Task: estimate the DFT-r2SCAN result for Ag$_{4}$Au$_{4}$Ga [#139].
Answer: Ga 4p PDOS per atom integrated over occupied states 2.6 and centroid of the occupied Ga 4p PDOS (E$_{F}$ = 0) -3.77 eV

Q: What does DFT-r2SCAN give for LiAmW$_{2}$O$_{8}$ [#13]?
A: The m(Am) is 5.34 μB.

Task: estimate the HSE06 with spin–orbit coupling result for AuSiP [#160].
Answer: intrinsic a-axis thermopower at 900 K -465 uV/K and S$_{c}$ (undoped, 900 K) -246 uV/K

Q: What does r2SCANh give for FeGe(OH)6 [P1]?
A: The E$_{f}$ is -1.31 eV per atom.

Task: estimate the r2SCAN+rVV10 result for Cu(111) on a TiTc(111) substrate.
Answer: work of separation per unit area 3.52 J/m², shortest nearest-neighbor distance across the interface 2.42 Å and contact potential across the interface 0.558 eV

Q: What does DFT-r2SCAN give for TaWRh$_{6}$ [#123] (remark: metallic, and in good metals electrons carry most of the heat)?
A: The ratio of bulk to shear moduli (K/G) is 1.75, the longitudinal elastic wave velocity (v$_{l}$) is 6.08 km s⁻¹, the shear sound velocity is 3.46 km s⁻¹, the v$_{m}$ is 3.85 km s⁻¹, the Debye temperature T$_{D}$ is 472 K and the minimum phonon thermal conductivity is 1.2 W m⁻¹ K⁻¹.

Q: What does DFT-r2SCAN give for FeSbTe [#14]?
A: The root-mean-square displacement of tellurium atoms along a at 298 K is 0.071 Å, the b-axis RMS displacement of Te at 298 K is 0.066 Å and the √⟨u_c²⟩ of Te at 298 K is 0.071 Å.

Q: What does r2SCAN+U give for CsSnMoF$_{6}$ [#74]?
A: The mean atomic spin moment of molybdenum including its induced spin density is 3 μB.

Q: What does r2SCAN with HSE06 band edges give for S at the O position in ZnInGaO$_{4}$ [#160] (Wyckoff position 3a at (0, 0, 0.36), chemical potentials most favourable to the defect) (remark: further charges may be stable)?
A: The defect formation energy at the valence band maximum (q = +4) is -2.01 eV, the defect formation energy at the valence band maximum (q = +3) is -0.88 eV, the defect formation energy at the valence band maximum (q = +2) is -0.35 eV, the defect formation energy at the valence band maximum (q = +1) is 0.46 eV and the defect formation energy at the valence band maximum (q = 0) is 1.41 eV.

Task: estimate the DFT-r2SCAN result for Ni$_{2}$PdB [#63].
Answer: V$_{zz}$ at the Ni nucleus -2.91 ×10²¹ V/m², EFG asymmetry parameter η at the Ni site 0.02, Ni quadrupolar coupling constant C$_{Q}$ (absolute value) 11.4 MHz, highest ν$_{NQR}$(Ni) 5.71 MHz, V$_{zz}$ at the Pd nucleus -1.12 ×10²¹ V/m² and EFG asymmetry parameter η at the Pd site 0.46

Q: What does r2SCAN+rVV10 give for YCl$_{3}$ [#12]?
A: The conduction-band effective mass is 1.50 m_e.

Q: What does DD-RSH-CAM give for P on Si's site in Ga4SiO8 [C2/m]?
A: The charge-state transition level (+1/0) referenced to the VBM is 5.05 eV, the donor ionization energy (+1/0) is 1.27 eV, the acceptor ionization energy (0/−1) is 5.68 eV and the charge-state transition level (0/−1) under the CBM is 0.64 eV.